DFT results

BiHfNaO6Sr (#216) by MS0 → average volume per atom 14 Å³ per atom
BaIn (#63) by HSE06 with spin–orbit coupling → relaxation-time-normalized electrical conductivity of the undoped crystal parallel to the a axis at room temperature 70 ×10¹⁸ per Ω m s, relaxation-time-normalized electrical conductivity of the undoped crystal parallel to the a axis at 600 K 73 ×10¹⁸ per Ω m s, relaxation-time-normalized electrical conductivity of the undoped crystal parallel to the a axis at 900 K 77 ×10¹⁸ per Ω m s, σb/τ (undoped, 300 K) 81 ×10¹⁸ per Ω m s, σb/τ (undoped, 600 K) 82 ×10¹⁸ per Ω m s, σb/τ (undoped, 900 K) 84 ×10¹⁸ per Ω m s
CsMo3S3 (#176), hole carriers by r²SCAN with spin–orbit coupling (remark: The undoped crystal's own electrons and holes change the coefficient by 10 μV/K or more up to 10²⁰ per cm³ at 300 K, up to 10²⁰ at 600 K and up to 10²⁰ at 900 K, and the second set's often at heavier doping and lower temperature too. Those values, of which some even have their sign reversed, hang on the gap, and on giving electrons and holes the same relaxation time. r2SCAN usually makes a gap too narrow. HSE06 gives these bands a gap of 0.02 eV) → S (300 K, doping 1e+18 cm⁻³) 0 μV/K, S (300 K, doping 1e+19 cm⁻³) 4 μV/K
CaF3Tl (#161) by HSE06 hybrid DFT → calculated band gap 5.7 eV
FePtTe4 (#10) by r²SCAN+rVV10 → exfoliation energy 30.5 meV Å⁻², exfoliation energy 137 meV per atom, Fermi-level DOS of the isolated layer 0.29 per eV per atom, energy overlap between the valence and conduction bands of a single layer 0.43 eV, monolayer WF 4.83 eV
a-Ti0.69Ge0.21Hf0.1O2 by r2SCAN meta-GGA (remark: a learned potential made the glass) → εs 20.689
CaAl2O4 (P21/m), self-trapped electron by r2SCAN meta-GGA → energy gain upon self-trapping 0.47 eV, energy level below the conduction band minimum 1.54 eV, strain energy of the distorted lattice 1.07 eV
YSc3In2N6 (Amm2), -3.6% biaxial strain in the (001) plane, other dimensions held by AM05 (remark: doubtful) → me* 0.33 m0